Calculated properties

## intermetallic PdAg4Zn15 in P4/mmm
r²SCAN results
ΔE_hull: 44 meV per atom
cohesive energy: 1.95 eV per atom
density of states at the Fermi energy: 0.21 per eV per atom
Sommerfeld constant without mass enhancement: 10.0 mJ/(mol K²)
volumetric mass density: 8.66 g/cm³

## UNpN2 (uranium neptunium nitride) in R-3m
r²SCAN results
ΔE_hull: 0.0 meV per atom
cohesive energy: 6.40 eV per atom
density of states at the Fermi energy: 0.53 per eV per atom
Sommerfeld constant without mass enhancement: 5.04 mJ/(mol K²)
volumetric mass density: 14.16 g/cm³
energy of formation including the spin-orbit interaction: -1.583 eV per atom

## TlCrSnTe4 (thallium chromium tin telluride) in Pm
r2SCAN+rVV10 results
ΔE_hull: 41 meV per atom
cohesive energy: 3.10 eV per atom
density of states at the Fermi energy: 0.23 per eV per atom
Sommerfeld constant without mass enhancement: 3.85 mJ/(mol K²)
volumetric mass density: 6.35 g/cm³
energy of formation including the spin-orbit interaction: -0.281 eV per atom

## intermetallic YCoIn in C2/m
r²SCAN results
ΔE_hull: 92 meV per atom
cohesive energy: 4.07 eV per atom
density of states at the Fermi energy: 0.51 per eV per atom
Sommerfeld constant without mass enhancement: 3.63 mJ/(mol K²)
volumetric mass density: 6.85 g/cm³